DFT results

| Compound | Symmetry | Method | B0 [GPa] |
|---|---|---|---|
| Ti3MoC3N | R3m | PET-OMat-S (machine-learned potential) | 269 |
| GdCoAl₄ | No. 63 | r²SCAN | 98 |